We ran r²SCAN + SOC on holes in alpha-NaOH in Cmcm, No. 63 and found that its S at carrier concentration 1e+18 cm⁻³ and T = 600 K is 832 uV/K, its S at carrier concentration 1e+19 cm⁻³ and T = 600 K is 634 uV/K, its S at carrier concentration 1e+20 cm⁻³ and T = 600 K is 437 uV/K and its S at carrier concentration 1e+21 cm⁻³ and T = 600 K is 245 uV/K.

We ran r²SCAN+U on CuUCl5 in C2/c, No. 15 and found that its saturation magnetisation μ_0M_s is 0.11 T.